Q: What does DFT (r2SCAN) give for Ce5Y2O13 in R3m?
A: The basal-plane hole effective mass is 4.8 mₑ.

Task: estimate the r2SCAN+rVV10 result for β-Al2Te3 in P21/c.
Answer: hole effective mass m_h* at 4° from [100] 0.60 mₑ, effective hole mass parallel to b 6.7 mₑ and hole effective mass at 4° from the normal to the ab plane 8.7 mₑ

Q: What does r2SCAN+rVV10 give for Nb₂Cu₃K₃Se₈ in C2/c, No. 15?
A: The effective hole mass parallel to b is 0.92 mₑ, the hole effective mass at 3° from the normal to the ab plane is 12 mₑ and the hole effective mass m_h* at 3° from [100] is 18 mₑ.

Task: estimate the DFT (r2SCAN) result for Na2Zn2TeO6 in C2/m.
Answer: effective hole mass parallel to b 1.7 mₑ, effective mass of holes at 16° to the bc-plane normal 5.4 mₑ and hole effective mass at 16 degrees from the crystallographic c direction 18 mₑ

Task: estimate the r2SCAN+rVV10 result for Ga₂Mg₃Br₈ in C2/m, No. 12.
Answer: hole effective mass m_h* at 10° from [100] 0.60 mₑ, hole effective mass at 10° from the normal to the ab plane 1.6 mₑ and effective hole mass parallel to b 2.0 mₑ

Q: What does r2SCAN+U give for CrLa₂O₅ in Pnma, No. 62?
A: The effective hole mass parallel to b is 0.90 mₑ.

Task: estimate the DFT (r2SCAN) result for NaSb₃O₄Br₂ in Amm2, No. 38.
Answer: effective hole mass parallel to b 0.76 mₑ, effective mass of holes in the a direction 1.4 mₑ and hole effective mass along [001] 2.1 mₑ

Task: estimate the r2SCAN+rVV10 result for Cs2VPoSe2 in C2/m.
Answer: effective hole mass parallel to b 3.8 mₑ and hole effective mass along [001] 11 mₑ

Q: What does DFT (r2SCAN) give for Ti₃CrNa₄S₈ in R3m, No. 160?
A: The basal-plane hole effective mass is 2.5 mₑ and the hole effective mass along [001] is 5.6 mₑ.

Task: estimate the DFT (r2SCAN) result for Li2Pb3US6 in C2/m.
Answer: effective mass of holes in the a direction 5.3 mₑ, hole effective mass perpendicular to the ab plane 6.9 mₑ and effective hole mass parallel to b 11 mₑ

Q: What does r2SCAN+rVV10 give for ErNdK₂Te₄ in P2/m, No. 10?
A: The effective mass of holes in the a direction is 0.38 mₑ, the effective hole mass parallel to b is 0.38 mₑ and the hole effective mass perpendicular to the ab plane is 2.1 mₑ.

Q: What does DFT (r2SCAN) give for MnZn₃S₄ in Pmn2₁, No. 31?
A: The effective hole mass parallel to b is 1.7 mₑ, the hole effective mass along [001] is 2.8 mₑ and the effective mass of holes in the a direction is 3.4 mₑ.